Calculated properties

At the optB88-vdW level, rhombohedral Ir<sub>4</sub>Bi<sub>4</sub>TeSe<sub>3</sub> (R3, rhombohedral) shows a formation energy of -0.09 eV per atom.
According to r²SCAN, In3Sn3Bi (P-1) has a states at the Fermi level per eV per atom of its element (In 5s) of 0.073, a states at the Fermi level per eV per atom of its element (In 5p) of 0.34, a states at the Fermi level per eV per atom of its element (Sn 5s) of 0.072, a states at the Fermi level per eV per atom of its element (Sn 5p) of 0.42, a states at the Fermi level per eV per atom of its element (Bi 6s) of 0.045 and a states at the Fermi level per eV per atom of its element (Bi 6p) of 0.51.
According to r²SCAN, X1-holmium oxyorthosilicate has a strongest Raman line of 884 cm-1 and a mean electronic permittivity of 3.51.
According to r²SCAN, orthorhombic Sr<sub>6</sub>MgAg<sub>2</sub> (Immm, orthorhombic) has a states at the Fermi level of 0.85 per eV per atom.
At the r²SCAN level, FeB-type zirconium monogermanide shows a rms displacement at 298 K (Zr, a) of 0.065 Å, a rms displacement at 298 K (Zr, b) of 0.065 Å, a rms displacement at 298 K (Zr, c) of 0.063 Å, a rms displacement at 298 K (Ge, a) of 0.070 Å, a rms displacement at 298 K (Ge, b) of 0.067 Å and a rms displacement at 298 K (Ge, c) of 0.070 Å.
According to r²SCAN, monoclinic La<sub>2</sub>Y<sub>3</sub>In<sub>4</sub> (P2<sub>1</sub>/c, monoclinic) (remark: metallic, and in good metals electrons carry most of the heat) has a bulk over shear modulus of 1.78, a longitudinal sound speed of 4.00 km/s, a transverse sound speed of 2.27 km/s, a mean sound speed of 2.52 km/s, a Debye temperature of 240 K and a minimum lattice thermal conductivity of 0.48 W/(m K).
According to HSE06, monoclinic MnP<sub>2</sub>O<sub>7</sub> (P2<sub>1</sub>/c, monoclinic) has a sizes of the largest moments within atomic spheres (Mn) of 2.59 μB.
At the r²SCAN level, orthorhombic KIn<sub>2</sub> (Imma, orthorhombic) shows a volume of 31.9 Å³ per atom.
According to r²SCAN, orthorhombic MoPd<sub>4</sub>Cu (Pmmm, orthorhombic) has an electrons per atom (filled shells, Mo 4d) of 5.1, a band centre from the Fermi level (filled shells, Mo 4d) of -2.89 eV, an electrons per atom (filled shells, Pd 4d) of 9.3, a band centre from the Fermi level (filled shells, Pd 4d) of -3.14 eV, an electrons per atom (filled shells, Cu 3d) of 9.8 and a band centre from the Fermi level (filled shells, Cu 3d) of -2.24 eV.
According to r²SCAN, rhombohedral K<sub>4</sub>MgU<sub>3</sub>N<sub>8</sub> (R-3m, rhombohedral) has a distance to the next valence band of 0.00 eV.
According to r²SCAN, orthorhombic NbWIr<sub>2</sub> (Pmmm, orthorhombic) has a volume of 15.3 Å³ per atom.
At the HSE06 + SOC level, Si<sub>0.46875</sub>Ge<sub>0.53125</sub>/Si<sub>0.59375</sub>Ge<sub>0.3125</sub>Sn<sub>0.09375</sub> on Si<sub>0.5625</sub>Ge<sub>0.4375</sub>(110) shows an electron barrier from the first layer into the second of -0.162 eV, a hole barrier from the first layer into the second of -0.093 eV, a calculated first layer's gap of 0.940 eV and a calculated second layer's gap of 0.685 eV.
At the PBEsol+D3(BJ) level, rhombohedral SrAsH (R3m, rhombohedral) shows a bulk modulus of 43 GPa.
At the r²SCAN level, monoclinic LiErO<sub>2</sub> (P2<sub>1</sub>/c, monoclinic) shows a rms displacement along one axis at 0 K (Li) of 0.091 Å, a rms displacement along one axis at 0 K (Er) of 0.029 Å and a rms displacement along one axis at 0 K (O) of 0.056 Å.
According to PBEsol, cubic Ta<sub>2</sub>Co<sub>6</sub>B (Fm-3m, cubic) (moments aligned ferromagnetically) has a density of states within about 0.2 eV of the Fermi level of 0.653 states/eV per atom, a spin polarisation near the Fermi level of -30.24 % and a largest spin moment on one atom of 0.169 μB.
At the r²SCAN level, CoInAs (Pmn21) shows a states at the Fermi level of 0.39 per eV per atom.